With RPBE, we obtain for wurtzite ZnO in P63mc (-0.5% biaxial strain in the (0001) plane) a ΔE vs. the undeformed cell of 0.489 meV/atom and an average in-plane normal stress (+ tensile, − compressive) of -1.221 GPa.

Calculations on dilead trioxide in Cmcm, no. 63 (under uniaxial strain of +1% in the [100] direction) with GGA-PBEsol yield a ΔE vs. the undeformed cell of 0.791 meV/atom and a uniaxial stress (+ tensile, − compressive) of 1.889 GPa.

With LDA, we obtain for NaMgAs in P4/nmm, no. 129 (under uniaxial strain of -1% in the [100] direction) a ΔE vs. the undeformed cell of 0.566 meV/atom and a uniaxial stress (+ tensile, − compressive) of -0.818 GPa.

With PET-OMAD-S (machine-learned potential), we obtain for cesium titanium(IV) chloride in Fm3̄m, no. 225 (-0.8% isotropic strain within the (001) plane) a ΔE vs. the undeformed cell of 0.229 meV/atom and an average in-plane normal stress (+ tensile, − compressive) of -0.154 GPa.

With PET-OMAD-S (machine-learned potential), we obtain for fluorite cadmium difluoride (+2.4% isotropic strain within the (001) plane) a ΔE vs. the undeformed cell of 8.731 meV/atom and an average in-plane normal stress (+ tensile, − compressive) of 4.390 GPa.

With GGA-PBEsol, we obtain for YScGaN3 in Cm (+1.5% biaxial strain in the (001) plane) a ΔE vs. the undeformed cell of 5.675 meV/atom and an average in-plane normal stress (+ tensile, − compressive) of 5.097 GPa.

Calculations on SrMg2Sb2 in P-3m1 (-2% biaxial strain in the (0001) plane) with r²SCAN yield a ΔE vs. the undeformed cell of 7.817 meV/atom and an average in-plane normal stress (+ tensile, − compressive) of -2.091 GPa.

Calculations on zinc-blende aluminum monophosphide in F4̄3m, no. 216 (+1% isotropic strain within the (001) plane) with GFN1-xTB (tight binding) yield a ΔE vs. the undeformed cell of 1.323 meV/atom and an average in-plane normal stress (+ tensile, − compressive) of 0.941 GPa.

With GGA-PBEsol, we obtain for In2Ga2N3As in Pmm2 (+1% biaxial strain in the (100) plane) a ΔE vs. the undeformed cell of 1.967 meV/atom and an average in-plane normal stress (+ tensile, − compressive) of 2.005 GPa.

With CHGNet 0.3.0 (machine-learned potential), we obtain for a sheet of Bi2Se2Te (+0.8% biaxial strain in its plane) a ΔE vs. the undeformed cell of 0.184 meV/atom and an average in-plane stress (tensile positive) of 0.095 N/m.

With LDA, we obtain for NaNCO in R3m, no. 160 (-1.2% isotropic strain within the (0001) plane) a ΔE vs. the undeformed cell of 0.565 meV/atom and an average in-plane normal stress (+ tensile, − compressive) of -0.598 GPa.

With GFN1-xTB (tight binding), we obtain for hexagonal graphite (carbon) (under biaxial strain of +1% in the (0001) plane, other dimensions fixed) a ΔE vs. the undeformed cell of 7.788 meV/atom and an average in-plane normal stress (+ tensile, − compressive) of 14.24 GPa.

Calculations on H2CdO2 in P-3m1 (+2% biaxial strain in the (0001) plane) with PET-OMAD-S+D3(BJ) (machine-learned potential) yield a ΔE vs. the undeformed cell of 3.275 meV/atom and an average in-plane normal stress (+ tensile, − compressive) of 2.732 GPa.

With GGA-PBE, we obtain for CdHgS2 in P-4m2 (-0.75% biaxial strain in the (001) plane) a ΔE vs. the undeformed cell of 0.450 meV/atom and an average in-plane normal stress (+ tensile, − compressive) of -0.329 GPa.

Calculations on antifluorite dimagnesium silicide (uniaxially strained by -2.25% along [110], zero transverse strain) with GGA-PBE yield a ΔE vs. the undeformed cell of 4.188 meV/atom and a uniaxial stress (+ tensile, − compressive) of -2.753 GPa.

Calculations on hexagonal lanthanum trichloride in P6₃/m, no. 176 (-1.5% isotropic strain within the (0001) plane) with GGA-PBEsol yield a ΔE vs. the undeformed cell of 1.961 meV/atom and an average in-plane normal stress (+ tensile, − compressive) of -0.712 GPa.